{"compound": "Al(111)/ML PtTe2 contact", "method": "r2SCAN+rVV10", "unrelaxed work of separation W_sep [J/m2]": 0.758, "out-of-plane spacing between the 2D layer and the electrode [angstrom]": 2.686, "work function Φ of the contact [eV]": 4.093, "shift of the vacuum level caused by the 2D overlayer [eV]": 0.410}
{"compound": "monolayer WSe2 on Ti(0001)", "method": "r2SCAN+rVV10", "unrelaxed work of separation W_sep [J/m2]": 1.491, "out-of-plane spacing between the 2D layer and the electrode [angstrom]": 2.388, "work function Φ of the contact [eV]": 4.659, "shift of the vacuum level caused by the 2D overlayer [eV]": -0.455}
{"compound": "NbSe2/ML PdSe2 contact", "method": "r2SCAN+rVV10", "unrelaxed work of separation W_sep [J/m2]": 0.306, "out-of-plane spacing between the 2D layer and the electrode [angstrom]": 3.10, "work function Φ of the contact [eV]": 5.79, "shift of the vacuum level caused by the 2D overlayer [eV]": -0.351}
{"compound": "monolayer WSSe (S side down) on PdBi2", "method": "r2SCAN+rVV10", "unrelaxed work of separation W_sep [J/m2]": 0.352, "out-of-plane spacing between the 2D layer and the electrode [angstrom]": 3.44, "work function Φ of the contact [eV]": 3.82, "shift of the vacuum level caused by the 2D overlayer [eV]": -0.187}
{"compound": "Al(111)/ML MoSSe (Se side down) contact", "method": "r2SCAN+rVV10", "unrelaxed work of separation W_sep [J/m2]": 0.396, "out-of-plane spacing between the 2D layer and the electrode [angstrom]": 3.33, "work function Φ of the contact [eV]": 4.18, "shift of the vacuum level caused by the 2D overlayer [eV]": 0.900}
{"compound": "HfSiS/ML SnS2 contact", "method": "r2SCAN+rVV10", "unrelaxed work of separation W_sep [J/m2]": 0.269, "out-of-plane spacing between the 2D layer and the electrode [angstrom]": 3.21, "work function Φ of the contact [eV]": 4.82, "shift of the vacuum level caused by the 2D overlayer [eV]": 0.387}
{"compound": "1T-TaSe2/ML PdSe2 contact", "method": "r2SCAN+rVV10", "unrelaxed work of separation W_sep [J/m2]": 0.289, "out-of-plane spacing between the 2D layer and the electrode [angstrom]": 3.14, "work function Φ of the contact [eV]": 4.85}
{"compound": "Cd(0001)/ML WSi2N4 contact", "method": "r2SCAN+rVV10", "unrelaxed work of separation W_sep [J/m2]": 0.396, "out-of-plane spacing between the 2D layer and the electrode [angstrom]": 3.36, "work function Φ of the contact [eV]": 3.92, "shift of the vacuum level caused by the 2D overlayer [eV]": -0.585}
{"compound": "NiTe2/ML GaTe contact", "method": "r2SCAN+rVV10", "unrelaxed work of separation W_sep [J/m2]": 0.248, "out-of-plane spacing between the 2D layer and the electrode [angstrom]": 3.66, "work function Φ of the contact [eV]": 4.66, "shift of the vacuum level caused by the 2D overlayer [eV]": -0.249}
{"compound": "HfSiS/ML BiOCl contact", "method": "r2SCAN+rVV10", "unrelaxed work of separation W_sep [J/m2]": 0.232, "out-of-plane spacing between the 2D layer and the electrode [angstrom]": 3.231, "work function Φ of the contact [eV]": 4.743, "shift of the vacuum level caused by the 2D overlayer [eV]": -0.008}
{"compound": "Cd(0001)/ML BiOI contact", "method": "r2SCAN+rVV10", "unrelaxed work of separation W_sep [J/m2]": 0.348, "out-of-plane spacing between the 2D layer and the electrode [angstrom]": 3.50, "work function Φ of the contact [eV]": 3.89, "shift of the vacuum level caused by the 2D overlayer [eV]": 0.401}
{"compound": "NiSi2(111)/ML ZrS2 contact", "method": "r2SCAN+rVV10", "unrelaxed work of separation W_sep [J/m2]": 1.037, "out-of-plane spacing between the 2D layer and the electrode [angstrom]": 2.333, "work function Φ of the contact [eV]": 4.519, "shift of the vacuum level caused by the 2D overlayer [eV]": 0.781}
{"compound": "Al(111)/ML GaSe contact", "method": "r2SCAN+rVV10", "unrelaxed work of separation W_sep [J/m2]": 0.310, "out-of-plane spacing between the 2D layer and the electrode [angstrom]": 3.40, "work function Φ of the contact [eV]": 4.07}
{"compound": "monolayer WSSe (Se side down) on TiTe2", "method": "r2SCAN+rVV10", "unrelaxed work of separation W_sep [J/m2]": 0.276, "out-of-plane spacing between the 2D layer and the electrode [angstrom]": 3.65, "work function Φ of the contact [eV]": 5.03, "shift of the vacuum level caused by the 2D overlayer [eV]": 0.595}
{"compound": "VTe2/ML WSSe (S side down) contact", "method": "r2SCAN+rVV10", "unrelaxed work of separation W_sep [J/m2]": 0.286, "out-of-plane spacing between the 2D layer and the electrode [angstrom]": 3.537, "work function Φ of the contact [eV]": 4.829, "shift of the vacuum level caused by the 2D overlayer [eV]": -0.648}
{"compound": "Pd(100)/ML MoSi2N4 contact", "method": "r2SCAN+rVV10", "unrelaxed work of separation W_sep [J/m2]": 0.692, "out-of-plane spacing between the 2D layer and the electrode [angstrom]": 2.533, "work function Φ of the contact [eV]": 5.149, "shift of the vacuum level caused by the 2D overlayer [eV]": -1.153}
{"compound": "Pt(111)/ML GaS contact", "method": "r2SCAN+rVV10", "unrelaxed work of separation W_sep [J/m2]": 0.783, "out-of-plane spacing between the 2D layer and the electrode [angstrom]": 2.404, "work function Φ of the contact [eV]": 5.878, "shift of the vacuum level caused by the 2D overlayer [eV]": -1.249}
{"compound": "Ga(010)/ML Bi2Te3 contact", "method": "r2SCAN+rVV10", "unrelaxed work of separation W_sep [J/m2]": 0.675, "out-of-plane spacing between the 2D layer and the electrode [angstrom]": 2.49, "work function Φ of the contact [eV]": 4.85}
{"compound": "monolayer Bi2Se3 on AuAl2(111)", "method": "r2SCAN+rVV10", "unrelaxed work of separation W_sep [J/m2]": 0.887, "out-of-plane spacing between the 2D layer and the electrode [angstrom]": 2.507, "work function Φ of the contact [eV]": 4.334}
{"compound": "TiS2/ML PtTe2 contact", "method": "r2SCAN+rVV10", "unrelaxed work of separation W_sep [J/m2]": 0.311, "out-of-plane spacing between the 2D layer and the electrode [angstrom]": 3.29, "work function Φ of the contact [eV]": 5.92, "shift of the vacuum level caused by the 2D overlayer [eV]": -1.00}
{"compound": "NiAl(110)/ML SnSe2 contact", "method": "r2SCAN+rVV10", "remark": "the sheet didn't stay whole", "unrelaxed work of separation W_sep [J/m2]": 4.205, "out-of-plane spacing between the 2D layer and the electrode [angstrom]": 1.949, "work function Φ of the contact [eV]": 4.891, "shift of the vacuum level caused by the 2D overlayer [eV]": 0.607}
{"compound": "ZrN(100)/ML HfSe2 contact", "method": "r2SCAN+rVV10", "unrelaxed work of separation W_sep [J/m2]": 1.478, "out-of-plane spacing between the 2D layer and the electrode [angstrom]": 2.819, "work function Φ of the contact [eV]": 2.203, "shift of the vacuum level caused by the 2D overlayer [eV]": 2.540}
{"compound": "Sn(101)/ML HfS2 contact", "method": "r2SCAN+rVV10", "unrelaxed work of separation W_sep [J/m2]": 0.379, "out-of-plane spacing between the 2D layer and the electrode [angstrom]": 2.922, "work function Φ of the contact [eV]": 4.379, "shift of the vacuum level caused by the 2D overlayer [eV]": 0.749}
{"compound": "Pt(111)/ML TiS3 contact", "method": "r2SCAN+rVV10", "unrelaxed work of separation W_sep [J/m2]": 1.42, "out-of-plane spacing between the 2D layer and the electrode [angstrom]": 2.30, "work function Φ of the contact [eV]": 5.80, "shift of the vacuum level caused by the 2D overlayer [eV]": -0.858}